| crystal | symmetry | case | method | wavenumber below which vibrational modes carry 50% of the heat current [cm^-1] | wavenumber below which vibrational modes carry 90% of the heat current [cm^-1] |
|---|---|---|---|---|---|
| molybdenum iron silicide (MoFeSi) | #216 | T/K = 300 | DFT-r2SCAN | 123 | 251 |
| WMo3Te2Se6 | P3m1 | at 600 K | r2SCAN+rVV10 | 65 | 118 |
| Ga<sub>2</sub>Al<sub>2</sub>As<sub>2</sub>O<sub>9</sub> | #55 | T/K = 300 | DFT-r2SCAN | 50 | 349 |
| Rh(SO4)F | P-1 | at 300 K | DFT-r2SCAN | 60 | 186 |
| VPt<sub>3</sub> intermetallic | #221 | T/K = 600 | DFT-r2SCAN | 75 | 150 |
| Co<sub>3</sub>B<sub>7</sub>O<sub>13</sub>I | #161 | T/K = 300 | r2SCAN+U | 68 | 299 |
| palladium zirconium fluoride (PdZrF<sub>6</sub>) | #148 | T/K = 300 | DFT-r2SCAN | 47 | 111 |
| Sc<sub>2</sub>S<sub>3</sub> (discandium trisulfide) | #164 | T/K = 600 | r2SCAN+rVV10 | 63 | 164 |
| YTiSbO<sub>6</sub> | #149 | T/K = 600 | DFT-r2SCAN | 74 | 203 |
| CaZrRuO6 | P-31c | at 300 K | DFT-r2SCAN | 56 | 168 |
| CoGa(BO<sub>3</sub>)<sub>2</sub> | #148 | T/K = 300 | r2SCAN+U | 121 | 287 |
| SrCaAgBi intermetallic | #216 | T/K = 300 | r2SCAN+rVV10 | 30 | 109 |